Calculated properties

* HoB6O9(OH)3 [R3c]: DFT (r2SCAN) unit cell volume (hexagonal axes) 1249 Å³, number of formula units Z 6